Within PBEsol, Ti3Co6Ni2Pt in No. 12 is found to have a net magnetic moment μ of 0.40 Bohr magnetons per atom.
Within r2SCAN+U+rVV10, Fe7Sb10O18Cl8 in No. 2 is found to have a net magnetic moment μ of 0.09 Bohr magnetons per atom.